According to r²SCAN, MnNiSi2 in Cm has a magnetization M of 0.00 μB per atom.